Computed values

Formula  Symmetry  Case  Theory  Result
InSiS3  P-31m, #162  at T = 600 K  r2SCAN+rVV10  κph ∥ a 3.3 W/(m·K); phonon thermal conductivity along b 3.3 W/(m·K); κph ∥ c 1.1 W/(m·K)
MoNi3As3  Pbam, #55  -  r2SCAN  magnetization M 0.0 μ_B/atom